First-principles data

Crystal, Symmetry, System, Method, Result
CaPdSi, P21/c, "(001) surface, ending in Si over Ca", r2SCAN, "Si surface-atom displacement along the outward normal, referenced to the slab center -0.14 Å"
(100) cubic Na3PSe4 surface, -, terminated by 2 Se over Na3P, r2SCAN, "Se surface-atom displacement along the outward normal, referenced to the slab center 0.10 Å"
(001) IrCuAl2 surface, Cmme, terminated by half a layer of Cu over Al, r2SCAN, "Cu surface-atom displacement along the outward normal, referenced to the slab center -0.25 Å"
GaAl4Sb5, Imm2, "(010) surface, ending in AlSb over AlSb and GaSb", r2SCAN+rVV10, "Al surface-atom displacement along the outward normal, referenced to the slab center -0.52 Å; Sb surface-atom displacement along the outward normal, referenced to the slab center 0.25 Å"
(011) Ce3B2N4 surface, Immm, terminated by half a layer of Ce over N, r2SCAN, "Ce surface-atom displacement along the outward normal, referenced to the slab center -0.09 Å"
HgIn4As4Se, R3m, "(11-20) surface, ending in HgIn4As4Se over HgIn4As4Se", r2SCAN+rVV10, "Hg surface-atom displacement along the outward normal, referenced to the slab center -0.57 Å; In surface-atom displacement along the outward normal, referenced to the slab center -0.47 Å; As surface-atom displacement along the outward normal, referenced to the slab center 0.27 Å; Se surface-atom displacement along the outward normal, referenced to the slab center 0.18 Å"
(10-10) Tb5Si3B surface, P63/mcm, terminated by Si over Tb, r2SCAN, "Si surface-atom displacement along the outward normal, referenced to the slab center -0.15 Å"
(001) CaPd2Si2 surface, I4/mmm, terminated by half a layer of Ca over Si, r2SCAN, "Ca surface-atom displacement along the outward normal, referenced to the slab center -0.28 Å"
ZnSnSb2, I-42d, "(001) surface, ending in half a plane of Sb over ZnSn", r2SCAN+rVV10, "Sb surface-atom displacement along the outward normal, referenced to the slab center 0.12 Å"
(001) Rh2B surface, Pnma, terminated by Rh over RhB, r2SCAN, "Rh surface-atom displacement along the outward normal, referenced to the slab center -0.01 Å"
(013) DySI surface, Pmmn, "terminated by I over Dy, I, S, S and Dy", r2SCAN+rVV10, "I surface-atom displacement along the outward normal, referenced to the slab center 0.05 Å"
(110) LuNi4Cd surface, F-43m, terminated by half a layer of Ni over LuNi2Cd, r2SCAN, "Ni surface-atom displacement along the outward normal, referenced to the slab center -0.24 Å"